1. LaVO3 (Imma): r2SCAN+U ρ 6.53 g/cc
2. PbThF6 (P-6m2): r2SCAN+rVV10 ρ 8.21 g/cc, decomposition energy (negative if stable) 36 meV/atom, atomisation energy per atom 5.58 eV/atom